We ran SevenNet-l3i5 (machine-learned potential) on monoclinic GaInO5Sn in P2/m and found that its volume of the unit cell is 427.8 Å³, its number of atoms in the cell is 32 and its volume per atom is 13.37 Å³.

We ran r2SCAN+rVV10 on cubic IrSr2 in Fm-3m and found that its volume of the unit cell (12 atoms) is 368.4 Å³.

When Y2CuZn4Ga3 in P-4m2 is calculated with r2SCAN, the volume of the unit cell is 175.6 Å³ and the number of formula units Z is 1.

When B2 AuLu in Pm-3m is calculated with r2SCAN, the volume of the unit cell (2 atoms) is 43.00 Å³.

We ran r2SCAN on cubic AgTa in Pm-3m and found that its volume of the unit cell is 35.25 Å³ and its number of formula units Z is 1.

When GaS in R-3m is calculated with MACE-MPA-0+D3(BJ) (machine-learned potential), the volume of the unit cell (hexagonal axes) is 264.8 Å³, the number of formula units Z is 6 and the volume per atom is 22.07 Å³.

We ran PET-OMat-S (machine-learned potential) on MgCoSn in P4/nmm and found that its volume of the unit cell (Z = 2) is 110.5 Å³ and its volume per atom is 18.42 Å³.

We ran MACE-MPA-0+D3(BJ) (machine-learned potential) on monoclinic AlGa2O6Sc in C2/m and found that its volume of the unit cell (Z = 2) is 204.5 Å³.

When Zn4SeSTe2 in I-4 is calculated with HSE06, the volume of the unit cell (16 atoms) is 399.8 Å³.

When monoclinic Na2SSe3SnZn in Cm is calculated with HSE06, the volume of the unit cell is 408.4 Å³, the number of atoms in the cell is 16 and the volume per atom is 25.52 Å³.

When KReO2(CN)2 in P4/mmm is calculated with r2SCAN, the volume of the unit cell (8 atoms) is 134.9 Å³.

We ran MS0 on trigonal AlBInP3 in P3m1 and found that its volume of the unit cell (Z = 1) is 115.0 Å³.

We ran PBEsol on monoclinic Cs4Hg2S3Te in Pm and found that its volume of the unit cell is 387.1 Å³, its number of formula units Z is 1 and its volume per atom is 38.71 Å³.

When hexagonal Nd2NiSb2 in P63mc is calculated with r2SCAN+rVV10, the volume of the unit cell is 262.1 Å³ and the number of formula units Z is 2.

We ran r2SCAN on tetragonal Al2Au2Tb in P4/nmm and found that its volume of the unit cell (Z = 2) is 194.7 Å³.

We ran r2SCAN on hexagonal FSeY in P63/mmc and found that its volume of the unit cell is 109.8 Å³ and its number of formula units Z is 2.

We ran r2SCAN on monoclinic HgMgTe2 in C2/m and found that its volume of the unit cell is 253.6 Å³ and its number of formula units Z is 2.

We ran HSEsol on rhombohedral Cu3Rh2 in R-3m and found that its volume of the unit cell (hexagonal axes) is 185.0 Å³ and its number of formula units Z is 3.

When hexagonal Al3Ir in P63/mmc is calculated with PET-OMat-S (machine-learned potential), the volume of the unit cell is 125.0 Å³ and the number of atoms in the cell is 8.

When HfSe in P-6m2 is calculated with PBEsol, the volume of the unit cell (Z = 1) is 37.49 Å³ and the volume per atom is 18.75 Å³.

We ran r2SCAN on rhombohedral CGe6Si in R3m and found that its volume of the unit cell (hexagonal axes) is 473.1 Å³ and its number of formula units Z is 3.

We ran r2SCANh on tetragonal Ba4O12TiZr3 in I4mm and found that its volume of the unit cell is 569.6 Å³ and its number of formula units Z is 2.

We ran r2SCAN on tetragonal Ga3Mg3NaTe8 in P-4 and found that its volume of the unit cell (15 atoms) is 502.4 Å³ and its volume per atom is 33.49 Å³.

When orthorhombic O4SeTe in Ima2 is calculated with HSE06, the volume of the unit cell is 388.6 Å³ and the number of atoms in the cell is 24.

We ran LAK on L12 Pt3In in Pm-3m and found that its volume of the unit cell is 68.04 Å³ and its number of atoms in the cell is 4.

We ran SevenNet-0 (machine-learned potential) on orthorhombic K2Li2S4Ti in C222 and found that its volume of the unit cell (Z = 2) is 447.0 Å³.

We ran LAK on tetragonal CoTi2 in I4/mmm and found that its volume of the unit cell is 91.76 Å³ and its number of atoms in the cell is 6.

We ran r2SCAN+rVV10 on cubic Fe2Th in Fd-3m and found that its volume of the unit cell is 411.3 Å³, its number of atoms in the cell is 24 and its volume per atom is 17.14 Å³.

When cubic Cl3CsSn in Pm-3m is calculated with RPBE, the volume of the unit cell (Z = 1) is 189.6 Å³.

When Ga2AsSb in Pmn21 is calculated with SevenNet-l3i5+D3(BJ) (machine-learned potential), the volume of the unit cell is 407.7 Å³ and the number of formula units Z is 4.

When monoclinic Al15La3O37Si5 in Cc is calculated with PBEsol (remark: doubtful: the cell isn't fully relaxed), the volume of the unit cell is 2436 Å³ and the number of formula units Z is 4.

When cubic AlMnNiPt in F-43m is calculated with MS0, the volume of the unit cell is 212.8 Å³, the number of atoms in the cell is 16 and the volume per atom is 13.30 Å³.